According to r²SCAN, Sc4Cu3In intermetallic in No. 166 has a C11 of 146 GPa, a C12 of 72.6 GPa, a C13 of 49.7 GPa, a C33 of 163 GPa, a C44 of 36.2 GPa and a C14 of -12.4 GPa.

According to r²SCAN, Ba6Ag2In intermetallic in No. 71 has a C11 of 29.5 GPa, a C12 of 9.1 GPa, a C13 of 8.9 GPa, a C22 of 25.2 GPa, a C23 of 8.0 GPa and a C33 of 32.1 GPa.

At the r²SCAN level, CoRh2Se6 (cobalt rhodium selenide) in No. 12 shows a C11 of 230 GPa, a C12 of 61.0 GPa, a C13 of 63.0 GPa, a C22 of 172 GPa, a C23 of 51.8 GPa and a C33 of 137 GPa.

At the r²SCAN level, CrPd6Pt2 intermetallic in No. 2 shows a C11 of 294 GPa, a C12 of 158 GPa, a C13 of 140 GPa, a C22 of 273 GPa, a C23 of 159 GPa and a C33 of 278 GPa.

According to r²SCAN, MgZr2Co3 intermetallic in No. 123 has a C11 of 190 GPa, a C12 of 66.7 GPa, a C13 of 58.3 GPa, a C33 of 189 GPa, a C44 of 59.2 GPa and a C66 of 78.1 GPa.

At the r²SCAN+rVV10 and r²SCAN level, AsBFH4NO4 in No. 9 shows a C44 of 23.9 GPa, a C55 of 24.1 GPa, a C66 of 35.5 GPa, a C15 of 2.1 GPa, a C25 of -1.3 GPa and a C35 of -1.3 GPa.

At the r²SCAN+rVV10 level, Y5Bi4S in I4/m shows a C11 of 143 GPa, a C12 of 36.2 GPa, a C13 of 18.2 GPa, a C33 of 155 GPa, a C44 of 27.2 GPa and a C66 of 43.0 GPa.

According to r²SCAN, Mg2AgZn6 intermetallic in No. 12 has a C46 of -19.0 GPa.

According to r²SCAN+rVV10, bismuth phosphide in No. 12 has a C46 of 0.9 GPa.

At the r²SCAN level, AgInF6 (silver indium fluoride) in No. 148 shows a C15 of 0.5 GPa.

According to r²SCAN+rVV10, As4La5Te in No. 12 has a C44 of 36.3 GPa, a C55 of 48.2 GPa, a C66 of 63.6 GPa, a C15 of -7.6 GPa, a C25 of -16.9 GPa and a C35 of 24.7 GPa.

According to r²SCAN+rVV10, Nb2PS10Tl in No. 7 has a C11 of 36.0 GPa, a C12 of 10.9 GPa, a C13 of 17.6 GPa, a C22 of 36.2 GPa, a C23 of 15.7 GPa and a C33 of 91.8 GPa.